Simulation summary

When FeTi5N6 (space group C2/m) is calculated with r2SCAN meta-GGA, the site moments (Fe) is 3.31 μB.
When Cd2SiGeO6 (space group #148) (R-3-type order, 0% pairs of dissimilar atoms) is calculated with HSE06 hybrid DFT, the calculated band gap is 3.7 eV.
When GaCr(BO3)2 (space group R-3) (at 300 K) is calculated with r²SCAN+U, the median free path (heat carriers) is 69 nm, the median speed (heat carriers) is 4.8 km/s and the median lifetime (heat carriers) is 13 ps.
When iridium(VI) oxide (IrO3) (space group #167) is calculated with r2SCAN meta-GGA, the magnetic moment is 0.0 μB/atom.
We ran r2SCAN meta-GGA on hafnium indium carbide MAX phase and found that its plasma energy is 4.2 eV, its root mean square Fermi speed is 0.71 ×10⁶ m/s, its coupling weighted logarithmic mean phonon energy is 19 meV, its coupling weighted root mean square phonon energy is 31 meV, its lambda times mean square phonon energy is 170 meV² and its phonon energy below which half of lambda lies is 17 meV.
We ran HSE06 hybrid DFT on V_O in Ta2Li8O9 (space group #2) (2i Wyckoff site with reduced coordinates (0.42, 0.36, 0.06)) and found that its transition level above valence band (+2/+1) is 3.81 eV, its transition level below conduction band (+2/+1) is 1.76 eV, its transition level above valence band (+1/0) is 4.42 eV, its transition level below conduction band (+1/0) is 1.15 eV, its transition level above valence band (0/-1) is 5.39 eV and its transition level below conduction band (0/-1) is 0.17 eV.
We ran HSE06 hybrid DFT on C11H11NO3S (space group P-1) and found that its calculated least direct gap is 4.51 eV and its calculated band gap with spin-orbit coupling is 4.49 eV.
When V_N^0 in PdMn3N antiperovskite (N-rich growth conditions) is calculated with r2SCAN meta-GGA, the unrelaxed formation energy is 1.91 eV and the change of net moment is 0.0 μB.
When a vacancy of Mg next to a vacancy of Mg in MgO (space group Fm-3m) is calculated with r2SCAN meta-GGA (remark: the host may rearrange around v_Mg–v_Mg(+1); a lower state of v_Mg–v_Mg(+1) may be missing), the binding energy (positive if they attract) (v_Mg(0) + v_Mg(+1) → v_Mg–v_Mg(+1)) is 0.24 eV.
When a (1 1 0)-oriented surface of NbTiBa2O6 (space group #225) is calculated with r2SCAN meta-GGA, the surface energy is 1.4 J/m2.
We ran r²SCAN+rVV10 on SnRuMg3 (space group #166) and found that its density is 4.20 g/cm³ and its cohesive energy is 3.18 eV/atom.
We ran r2SCAN meta-GGA on InLi8O6 (space group #148) and found that its interband ε2 (0.5 eV) is 10, its interband ε2 (0.75 eV) is 3.4, its interband ε2 (1 eV) is 2.0, its interband ε2 (1.25 eV) is 1.4, its interband ε2 (1.5 eV) is 0.82 and its interband ε2 (2 eV) is 0.34.
We ran DFT (PBEsol) on Bi2TaYO8 (space group #44) and found that its calculated band gap is 0.3 eV.
When Ti3C2Sb (space group #194) is calculated with r²SCAN, from the optical spectrum, the plasma energy of the free electrons is 4.62 eV.
We ran r²SCAN+rVV10 on Ga7InSb8 (space group #216) (remark: without LO-TO splitting) and found that its highest zone-center phonon is 221 cm-1.
We ran r²SCAN with HSE06 band edges on Hf_i in hafnium titanate (HfTiO4) (space group #2) (remark: further charges may be stable) and found that its unpaired electrons (charge +4) is 0.00 and its unpaired electrons (charge +3) is 1.
When a PtSi(100)/Sr2Si(010) stack is calculated with r²SCAN+rVV10, the shortest distance across is 2.30 Å and the interface dipole is 2.72 eV.
We ran r²SCAN+rVV10 on a TaNi2(110)/ScPd3(110) stack, fit 3 and found that its work of separation is 3.95 J/m², its shortest distance across is 2.40 Å and its contact potential is 0.353 eV.
We ran r²SCAN+rVV10 on cerium monotelluride (CeTe) (space group #225) and found that its states at Fermi level with spin-orbit coupling is 1.99 per eV per atom.
When AlVTi2 (space group #123) is calculated with r2SCAN meta-GGA, the electrons per atom (filled shells, Ti 3d) is 3.0, the band centre from the Fermi level (filled shells, Ti 3d) is -1.59 eV, the electrons per atom (filled shells, V 3d) is 3.9, the band centre from the Fermi level (filled shells, V 3d) is -1.64 eV, the electrons per atom (filled shells, Al 3p) is 2.6 and the band centre from the Fermi level (filled shells, Al 3p) is -2.77 eV.
When sodium magnesium orthophosphate (NaMgPO4) (space group #62) is calculated with HSE06 hybrid DFT, the calculated least direct gap is 6.91 eV and the calculated band gap with spin-orbit coupling is 6.91 eV.
We ran r2SCAN meta-GGA on LaY2BiTa2O12 (space group P2/c) (partner: Ag(111)) and found that its work of adhesion to Ag(111) by r2SCAN is 1.22 J/m².
When ZrMg4Sc (space group #47) is calculated with r2SCAN meta-GGA, the width of hyperbolic range is 0.00 eV and the mean interband ε2 from 800 to 2500 nm is 41.
When ZnSnSe2 (space group #160) (P = 4 GPa) is calculated with rVV10, the lowest optical phonon at the zone centre (negative if imaginary) is 36.84 cm⁻¹.